Task: estimate the PBEsol+DMFT result for BaRhCoP₂ in I4̄m2.
Answer: γ_el 16.000 mJ/(mol K²)

Task: estimate the PBEsol+DMFT result for MnFeCu₄Ga₆ in I4/mmm.
Answer: γ_el 28.60 mJ/(mol K²)

Task: estimate the PBEsol+DMFT result for CaLaFe₄Si₄ in P4/mmm.
Answer: γ_el 30.35 mJ/(mol K²)

Task: estimate the PBEsol+DMFT result for CrFe₂Si₃ in Cmmm.
Answer: γ_el 48.456 mJ/(mol K²)

Task: estimate the PBEsol+DMFT result for ZrNi₂Si₂ in I4/mmm.
Answer: γ_el 6.290 mJ/(mol K²)

Q: What does PBEsol+DMFT give for NiPt₃ in P4/mmm (remark: not the ground state)?
A: The γ_el is 21.092 mJ/(mol K²).

Task: estimate the PBEsol+DMFT result for B19 TiAu in Pmma (+1.5% uniaxial strain along [010], other dimensions held).
Answer: γ_el 16.124 mJ/(mol K²)

Q: What does PBEsol+DMFT give for Hf₂MoN in Immm?
A: The γ_el is 6.496 mJ/(mol K²).

Task: estimate the PBEsol+DMFT result for Hf₂NbRh₆Zn₃ in Immm.
Answer: γ_el 12.40 mJ/(mol K²)

Q: What does PBEsol+DMFT give for HfMnC in P6̄2m?
A: The γ_el is 4.989 mJ/(mol K²).

Q: What does PBEsol+DMFT give for Ti2CuPd5 in I4/mmm?
A: The γ_el is 37.760 mJ/(mol K²).

Task: estimate the PBEsol+DMFT result for MoPtGa in Cmmm.
Answer: γ_el 4.083 mJ/(mol K²)